First-principles data

| Formula | Symmetry | Method | Remark | Result |
|---|---|---|---|---|
| rhombohedral Ac3Li2Rh7 | No. 160 | r2SCAN | - | unit cell volume (hexagonal axes) 675.4 Å³; number of atoms in the cell 36 |
| orthorhombic CrMg14Zn | No. 38 | r2SCAN | - | unit cell volume 683.5 Å³; number of formula units Z 2 |
| L12 InPt3 | No. 221 | rev-vdW-DF2 | - | unit cell volume 65.26 Å³; number of formula units Z 1; volume per atom 16.31 Å³ |
| cubic BAs | F-43m | PET-OMat-S (machine-learned potential) | - | unit cell volume 111.9 Å³; number of atoms in the cell 8 |
| RaIrPtSe2O4 | C2 | PBEsol | - | unit cell volume (18 atoms) 335.2 Å³; volume per atom 18.62 Å³ |
| CaSr5As4 | P-3m1 | PBEsol | - | unit cell volume 308.3 Å³; number of formula units Z 1 |
| orthorhombic TaW | No. 65 | PBE | - | unit cell volume 68.08 Å³; number of atoms in the cell 4 |
| rhombohedral In2S4Zn | - | r2SCAN+rVV10 | - | unit cell volume (hexagonal axes, 21 atoms) 476.9 Å³ |
| LuAuO2 | R-3m | r2SCAN+rVV10 | - | unit cell volume (hexagonal axes) 186.8 Å³; number of atoms in the cell 12; volume per atom 15.57 Å³ |
| cubic AgBC4N4 | No. 215 | PBEsol | - | unit cell volume (10 atoms) 183.4 Å³ |
| triclinic CsGe2PdRb | No. 2 | r2SCAN+rVV10 | - | unit cell volume (10 atoms) 311.8 Å³; volume per atom 31.18 Å³ |
| monoclinic Bi2S3Sb2Te3 | No. 10 | rev-vdW-DF2 | - | unit cell volume 297.3 Å³; number of formula units Z 1 |
| moganite (O2Si) | - | BKS (force field) | doubtful | unit cell volume 436.2 Å³; number of formula units Z 12 |
| tetragonal C2Sr | No. 139 | MACE-MPA-0 (machine-learned potential) | - | unit cell volume (Z = 2) 113.5 Å³ |
| InGa2AlN2Sb2 | Pm | r2SCAN | - | unit cell volume (8 atoms) 161.0 Å³ |
| rhombohedral EuIn12S7Se7Zn | No. 146 | r2SCAN+rVV10 | - | unit cell volume (hexagonal axes) 2386 Å³; number of atoms in the cell 84; volume per atom 28.40 Å³ |